Calculated properties

hexagonal Co1 Ir1 V1 (P6<sub>3</sub>/mmc, hexagonal) by r2SCAN → magnetic moment per formula unit 0.00 μB
orthorhombic Co1 Ga2 (Fddd, orthorhombic) by r²SCAN+rVV10 → magnetic moment per formula unit 1.00 μB
tetragonal Be4 Cd1 Te5 (I-4m2, tetragonal) by r²SCAN+rVV10 → magnetic moment per formula unit 0.00 μB
cubic Mg1 Rh1 Te1 (F-43m, cubic) by r2SCAN → magnetic moment per formula unit 0.00 μB
Gd6As2P3Te (C2/m) by PBEsol (remark: another spin order may be lower) → magnetic moment per formula unit 41.94 μB
AgFeMo2O8 (P2/c) by r²SCAN+U → magnetic moment per formula unit 0.00 μB
monoclinic O48 Pb1 W12 Zn11 (C2, monoclinic) by r²SCANh → magnetic moment per formula unit 0.00 μB
tetragonal Ge2 Mn6 Rb1 (P4/mmm, tetragonal) by r2SCAN (remark: the magnetic order is undecided) → magnetic moment per formula unit 0.00 μB